Simulation summary

formula; space group; functional; result
hexagonal YScPt4Al2; P-6m2, no. 187; r2SCAN meta-GGA; "PDOS(EF) of yttrium 4d orbitals per eV per atom of Y 0.63; PDOS(EF) of scandium 3d orbitals per eV per atom of Sc 0.63; PDOS(EF) of platinum 5d orbitals per eV per atom of Pt 0.16; PDOS(EF) of aluminum 3p orbitals per eV per atom of Al 0.62"
monoclinic UTe2Br; C2/m, no. 12; r²SCAN+rVV10; "PDOS(EF) of uranium 6d orbitals per eV per atom of U 0.15; PDOS(EF) of uranium 5f orbitals per eV per atom of U 0.60; PDOS(EF) of tellurium 5s orbitals per eV per atom of Te 0.004; PDOS(EF) of tellurium 5p orbitals per eV per atom of Te 0.28; PDOS(EF) of bromine 4p orbitals per eV per atom of Br 0.026"